Calculated properties

| compound | symmetry | case | theory | remark | formation energy per atom [eV atom⁻¹] | experiment |
|---|---|---|---|---|---|---|
| LiTaO2 | P-6m2 | - | DFT-r2SCAN | - | -2.0 | - |
| CaAl₀.₂₅Lu₁.₇₅O₄ | Pnma | substitutionally disordered alloy | DFT-r2SCAN | - | -3.6 | - |
| ScHfTi₂C₄ | P2/m | - | DFT-PBEsol | - | -0.8 | - |
| NaAgRuF₆ | P3̄1c | - | DFT-r2SCAN | - | -2.1 | - |
| PdIrGeSi | Cmmm | - | DFT-HSE06 | - | -0.4 | - |
| CaIn₂Te₄ | I4/m | - | DFT-HSE06 | - | -0.8 | - |
| SrRhIrSi2 | I-4m2 | - | DFT-r2SCAN | - | -1.0 | - |
| LiBi3O4Cl2 | Amm2 | - | DFT-r2SCAN | - | -1.5 | - |
| protactinium(V) oxide | C2/c | - | DFT-r2SCAN | - | -3.8 | - |
| GaSnSe₂ | P3m1 | - | rev-vdW-DF2 | - | -0.5 | - |
| VFeCoNi | Pmmm | - | DFT-PBEsol | doubtful | -0.2 | - |
| CaPd₃Sb₂ | C2/m | - | DFT-r2SCAN | - | -0.7 | - |
| LaYGa₂ | Fm3̄m | - | DFT-r2SCAN | - | -0.6 | - |
| In₅B₂AsSb₆ | R3m | - | DFT (LDA) | doubtful: it includes the strain energy of another functional's geometry | 0.2 | - |
| Li₆ZnF₈ | Fm3̄m | - | DFT-r2SCAN | - | -3.0 | - |
| Al₆GaSb₃As₄ | R3m | - | DFT-r2SCAN | - | -0.4 | - |
| Ca5FePb3 | P63/mcm | - | DFT-r2SCAN | - | -0.4 | - |
| ordered Hf₀.₅Ti₀.₅Ag | Pmm2 | SL with (m, n) = (3, 3) | DFT-r2SCAN | - | -0.1 | - |
| Ti₁₅VO₂₄ | P1 | - | r2SCAN+U | - | -3.1 | - |
| CaIn₂Se₄ | Cmcm | - | r2SCAN+rVV10 | - | -1.1 | - |
| AuSbTe | C2/c | - | r2SCAN+rVV10 | - | -0.1 | - |
| ceria (CeO2) | Fm-3m | - | r2SCAN+U | - | -3.8 | formation enthalpy = -1088.7 kJ/mol (298 K) |
| ordered Hg₀.₅Cd₀.₅S | Pmn2₁ | - | r2SCAN+rVV10 | - | -0.5 | - |
| Pd₂BiSb | P6̄m2 | - | DFT-r2SCAN | - | -0.4 | - |